r²SCAN+U run on GdCrTeO₆ (P3̄1c, #163) finished: formation enthalpy = -2.38 eV/atom
DFT (r2SCAN) run on Cs₂KRhF₆ (Fm3̄m, #225) finished: computed VBM–CBM gap = 2.75 eV
DFT (r2SCAN) run on Cd₆TiO₈ (Fm3̄m, #225) finished: electric field gradient (EFG) V_zz at cadmium nuclei = 5.28 ×10²¹ V/m², asymmetry parameter of the electric field gradient at Cd = 0.72, electric field gradient (EFG) V_zz at titanium nuclei = 0.00 ×10²¹ V/m²
DFT (r2SCAN) run on MgCdPb₂As₄ (I4̄, #82), using the MgCdPb₂P₄ cell parameters finished: mean nearest-neighbour distance = 2.556 Å, average distance from the As site to its 4 nearest neighbors = 2.591 Å
DFT (r2SCAN) run on NdAlH6 (R-3m) finished: number of 5d electrons per neodymium atom in filled states = 1.9, occupied Nd 5d band center relative to the valence band maximum = -2.68 eV, number of 3p electrons per aluminum atom in filled states = 1.8, occupied Al 3p band center relative to the valence band maximum = -3.34 eV, number of 1s electrons per hydrogen atom in filled states = 1.2, occupied H 1s band center relative to the valence band maximum = -2.73 eV
HSE06 + SOC run on GaAs0.6875Sb0.3125/In0.125Ga0.875As0.875Sb0.125 on AlAs(001) finished: conduction band offset (In₀.₁₂₅Ga₀.₈₇₅As₀.₈₇₅Sb₀.₁₂₅ relative to GaAs₀.₆₈₇₅Sb₀.₃₁₂₅) = -0.226 eV, valence band offset (GaAs₀.₆₈₇₅Sb₀.₃₁₂₅ relative to In₀.₁₂₅Ga₀.₈₇₅As₀.₈₇₅Sb₀.₁₂₅) = 0.206 eV, computed energy gap of GaAs₀.₆₈₇₅Sb₀.₃₁₂₅ = 0.900 eV, computed energy gap of In₀.₁₂₅Ga₀.₈₇₅As₀.₈₇₅Sb₀.₁₂₅ = 0.880 eV
DFT (r2SCAN) run on Y2NiCu4Ga3 (P-4m2) finished: electric field gradient (EFG) V_zz at yttrium nuclei = 1.88 ×10²¹ V/m², asymmetry parameter of the electric field gradient at Y = 0.10, electric field gradient (EFG) V_zz at nickel nuclei = -0.42 ×10²¹ V/m², asymmetry parameter of the electric field gradient at Ni = 0.00, unsigned quadrupole coupling constant (QCC) of Ni = 1.63 MHz, highest NQR transition frequency for Ni = 0.814 MHz
DFT (r2SCAN) run on D023 Cu₃Zn finished: unscreened intraband plasma energy = 8.24 eV, minimum Drude plasma frequency over polarization directions = 7.37 eV, lowest plasmon energy = 10.35 eV, LSPR quality factor −ε′/ε″ (λ = 633 nm) = 5.0, solar absorptance of an opaque sample = 16 %, luminous transmittance of a 10 nm thick film = 51 %